1. SrFeBi₂O₆ (R3): PBEsol+U magnetic moment 4.04 μB/formula unit
2. HfSnN₂ (P4/nmm): hybrid DFT (HSE06) total magnetic moment 0.00 μB per formula unit